First-principles data

formula & space group & case & theory & result & experimental value \\
\hline
InAl2As3 & I-4m2 & (100) surface, 4.1 Å film & revPBE & surface ionization potential 5.08 eV & - \\
zinc-blende ZnS & - & pressurized to 9 GPa & DFT (PBEsol) & harmonic mean of the directional hole effective masses 0.362 m₀; Voigt–Reuss–Hill shear modulus 32.10 GPa; VRH-averaged elastic modulus E 88.29 GPa; stiffness matrix element C11 142.2 GPa; stiffness matrix element C12 105.8 GPa & ZnS (F-43m) at ambient pressure: Young's modulus 74.5 GPa (Cleartran); ZnS (sphalerite, F-43m) at ambient pressure: shear modulus 32.3 GPa, C12 65 GPa (single crystal, 298 K); ZnS (zincblende, F-43m) at ambient pressure: hole mass 0.59 m_e (300 K), C11 104.6 GPa (300 K) \\
Be₂Co₃Lu & #191 & - & DFT (PBE) & volume 12.0 Å³/atom & - \\
Be₂MgN₂ & #164 & [0001] axis strained uniaxially by +0.5% & DFT (PBEsol) & E(ε) − E(0) 0.171 meV/atom; σ_uniaxial (tensile > 0) 1.961 GPa & - \\
Cs3Bi2Cl9 & P-3m1 & - & r²SCAN+rVV10 & frequency of the lowest Γ-point optical mode 24 1/cm; highest zone-centre phonon wavenumber with the longitudinal-optical (LO) correction 291 1/cm & - \\
bismuth-V & - & nonmagnetic calculation & DFT (r2SCAN) & calculated density 11.17 g cm⁻³; atomisation energy per atom 2.05 eV/atom; density of states at the Fermi energy 0.632 per eV per atom & Bi (R-3m): cohesive energy 2.17 eV per atom (heat of sublimation); Bi (rhombohedral, R-3m): density 9.8 g/cm³ (298 K) \\
Cr₂MnO₆ & #162 & - & r²SCAN+U & volume 9.3 Å³/atom & - \\
delafossite AgInO2 & R-3m & +1% biaxial strain in the (0001) plane, other dimensions held & SCAN & E(ε) − E(0) 1.392 meV/atom; average in-plane normal stress (+ tensile, − compressive) 2.508 GPa & - \\